| compound | symmetry | case | functional | result | experimental value |
|---|---|---|---|---|---|
| In3Sc5 | P63/mcm, hexagonal | - | DFT-r2SCAN | resistivity times mean free path along worst axis 29.1 ×10⁻¹⁶ Ω m² | - |
| Hf4GeC2P | P-6m2, hexagonal | - | DFT-r2SCAN | elastic constant (C11) 321 GPa; elastic constant (C12) 85.8 GPa; elastic constant (C13) 110 GPa; elastic constant (C33) 333 GPa; elastic constant (C44) 133 GPa | - |
| rocksalt silver monofluoride | Fm-3m, cubic | r2SCAN-optimized structure | RPA | formation energy -1.02 eV per atom | formation enthalpy = -202.9 kJ/mol (298 K) |
| InZnIrZr | F-43m, cubic | - | DFT-HSE06 | lowest optical phonon at the zone centre (negative if imaginary) 99.49 cm⁻¹ | - |
| NbSnS2 | P63/mmc, hexagonal | - | DFT-r2SCAN | rms displacement at 298 K (Sn, c) 0.114 Å; rms displacement at 298 K (Sn, perpendicular to c) 0.154 Å; rms displacement at 298 K (Nb, c) 0.069 Å; rms displacement at 298 K (Nb, perpendicular to c) 0.068 Å; rms displacement at 298 K (S, c) 0.075 Å; rms displacement at 298 K (S, perpendicular to c) 0.079 Å | - |
| ScLiNa2Br6 | R3, rhombohedral | - | r2SCAN+rVV10 | energy above hull 23 meV/atom; cohesive energy 3.53 eV/atom; density 3.57 g/cm³ | - |
| Ca2CuFeO3S | P4/nmm | neutral S vacancy, S-rich | DFT-r2SCAN | unrelaxed formation energy 3.39 eV; change of net moment 0.0 μB | - |
| magnesium zirconate | R-3, rhombohedral | - | DFT-HSE06 | theoretical least direct gap 6.34 eV; density 4.70 g/cm³; energy above competing phases 65 meV/atom | - |
| Mn3YbBa4O12 | R-3m, rhombohedral | - | r2SCAN+U | mean Bader charge (Ba) 1.61 e; mean Bader charge (Yb) 2.19 e; mean Bader charge (Mn) 1.96 e; mean Bader charge (O) -1.21 e | - |
| In2Pt5Ba | P-3m1, trigonal | - | DFT-r2SCAN | density 13.09 g/cm³; energy above competing phases 66 meV/atom; cohesive energy 5.03 eV/atom; states at Fermi level 0.41 per eV per atom | - |
| MgY2Ge2 | P4/mbm, tetragonal | - | DFT-HSE06 | theoretical band gap 0.00 eV | - |
| BeZn4S5 | I-4m2, tetragonal | for T = 600 K | DFT-r2SCAN | frequency below which heat is carried (50%) 50 cm-1; frequency below which heat is carried (90%) 107 cm-1 | - |